Calculated properties

r²SCAN predicts that triclinic LiAg4F7 in P1, No. 1 has an electron effective mass of 17.00 mₑ.
r2SCAN+U gives monoclinic Rb2Cu2NiF6 in C2/m, No. 12 an electron effective mass of 0.73 mₑ.
r²SCAN predicts that monoclinic Ga2Al2PSb2As in C2, No. 5 (remark: doubtful) has an electron effective mass of 0.14 mₑ.
GGA-PBEsol gives monoclinic sodium lanthanum titanate (NaLaTi2O6) in C2/m, No. 12 an electron effective mass of 1.89 mₑ.